crystal  space group  method  result
Ag6Cr2GeF18  P321, no. 150  PBE+U  unit cell volume 415.0 Å³; number of atoms in the cell 27; volume per atom 15.37 Å³
TiV19O20  P-1, no. 2  r²SCAN+U  unit cell volume (40 atoms) 406.4 Å³
ZrSe3  P21/m, no. 11  vdW-DF-C09  unit cell volume (Z = 2) 187.5 Å³
TaRu3  Pmm2  r²SCAN  unit cell volume 58.46 Å³; number of atoms in the cell 4; volume per atom 14.62 Å³
PtHf2S5  Cmcm, no. 63  r²SCAN+rVV10  unit cell volume 695.7 Å³; number of formula units Z 4
tetragonal ZrOS  -  r²SCAN  unit cell volume 82.67 Å³; number of atoms in the cell 6
Ti3Co3Ge2Si  P-6, no. 174  MACE-MPA-0 (machine-learned potential)  unit cell volume (Z = 1) 121.9 Å³
LaCuOS  P4/nmm, no. 129  MACE-MPA-0 (machine-learned potential)  unit cell volume (Z = 2) 136.7 Å³
MgPt3  Pm-3m, no. 221  r²SCAN  unit cell volume (Z = 1) 60.62 Å³; volume per atom 15.15 Å³
Sr2Au6Ge3  R-3c  r²SCAN  unit cell volume (hexagonal axes, Z = 6) 1397 Å³
Ca2Ni3O8  C2/m  r²SCAN+rVV10  unit cell volume 284.3 Å³; number of atoms in the cell 26
Cu2IO6  C2  r²SCAN+rVV10  unit cell volume (18 atoms) 191.2 Å³
Mg2Pb3GeSn2Se8  C2/m, no. 12  PET-MAD-S 1.6 (machine-learned potential)  unit cell volume (Z = 2) 835.7 Å³; volume per atom 26.12 Å³
Y3Pd2Ga7  R-3m, no. 166  MACE-MPA-0 (machine-learned potential)  unit cell volume (hexagonal axes, 36 atoms) 671.5 Å³
Sc5AgAu4  P4/mmm  PET-OMat-S (machine-learned potential)  unit cell volume 198.4 Å³; number of atoms in the cell 10; volume per atom 19.84 Å³
BaSr2O3  Immm  LDA  unit cell volume (12 atoms) 220.8 Å³
BaPbZr2O6  P4/mmm, no. 123  PET-MAD-S 1.6 (machine-learned potential)  unit cell volume (Z = 1) 146.1 Å³; volume per atom 14.61 Å³
Sr2ScNbO6  P4/mmm, no. 123  SevenNet-l3i5 (machine-learned potential)  unit cell volume (Z = 1) 137.9 Å³
In2Al2P3As  Pmm2, no. 25  GGA-PBEsol  unit cell volume 187.0 Å³; number of atoms in the cell 8; volume per atom 23.37 Å³
ZrTa2Nb2N5  I4/mmm, no. 139  PET-OMAD-S (machine-learned potential)  unit cell volume 214.9 Å³; number of atoms in the cell 20
rock-salt ZrN  Fm-3m  GGA-PBEsol  unit cell volume (Z = 4) 93.84 Å³; volume per atom 11.73 Å³
Co3Ga  P4/mmm, no. 123  r²SCAN  unit cell volume (4 atoms) 46.04 Å³
In2BP3  I-4m2, no. 119  GGA-PBEsol  unit cell volume (12 atoms) 240.7 Å³
In3AlSb3As  Pmmm  SevenNet-0 (machine-learned potential)  unit cell volume (8 atoms) 212.0 Å³